With r2SCAN with HSE06 band edges, we obtain for Li_Zn in Mg3 O4 Zn1 [Cm] (remark: further charges may be stable) an emission linewidth at 300 K for electron capture by the 0 charge state of 0.66 eV.
With r2SCAN with HSE06 band edges, we obtain for interstitial H in Ba2CaTeO6 [Fm-3m] an emission FWHM at 300 K for hole capture in charge state -1 of 0.76 eV.
With r2SCAN with HSE06 band edges, we obtain for Nb_Ti in F5 Li1 Ti1 [C2/c] (remark: further charges may be stable) an emission FWHM at 300 K for hole capture in charge state 0 of 0.79 eV.
Calculations on Vac_O in C1 La1 O1 [C2/m] with r2SCAN with HSE06 band edges (remark: further charges may be stable) yield an emission FWHM at 300 K for hole capture in charge state +1 of 0.52 eV.